DFT results

crystal; space group; system; theory; r²SCAN adsorption energy E_ads of molecularly adsorbed H2 [eV]
CoNi2NaO4; Cmmm; (021) surface; r2SCAN; -0.10